First-principles data

rSCAN run on NbMn4Mg in F-43m (remark: other calculations of this phase find no net moment) finished: net moment = 12.71 μB/formula unit
DFT (r2SCAN) run on La2CrNiO6 in R-3 finished: total spin moment per formula unit = 0.00 μB
DFT (r2SCAN) run on VFe4Ir in F-43m finished: magnetic moment per formula unit = 8.59 μB
vdW-DF-C09 run on MnNi5 in Cmmm finished: magnetic moment = 6.08 μB per formula unit